Calculated properties

Crystal, Symmetry, Theory, Result
layered perovskite Nb2O7Sr2, "Cmc21, orthorhombic", HISS, volume of the conventional unit cell (Z = 4) 603.6 Å³
Pt4Sc5Zn, "P4/mmm, tetragonal", r2SCAN+rVV10, volume of the conventional unit cell 176.1 Å³; number of formula units Z 1
Rb2Mg(CO3)2, R-3m, r2SCAN, unit cell volume (hexagonal axes) 433.0 Å³; number of formula units Z 3
BrCl5Cs2Pb2, "I4/mmm, tetragonal", PET-MAD-S 1.6+D3(BJ) (machine-learned potential), unit-cell volume (20 atoms) 735.3 Å³